Computed values

- orthorhombic Ho5PdBi2 in Pnma: r2SCAN+rVV10 absolute value of eQV_zz/h at the bismuth nucleus 138 MHz, highest nuclear quadrupole resonance frequency of bismuth 21.8 MHz
- cubic BaZr3O4F6 in Fm-3m: DFT (r2SCAN) slope of E_g versus pressure 22.8 meV/GPa, calculated volume deformation potential of the band gap a_V -3.81 eV, calculated change in the smallest direct energy gap per unit volumetric strain -3.95 eV, bulk modulus (K) 167 GPa